Formula, Symmetry, Theory, Incompressibility [GPa]
MoNi, "P4/mmm, tetragonal", LDA, 278
Ti₃Mo₄, "R3̄m, rhombohedral", EAM (force field), 178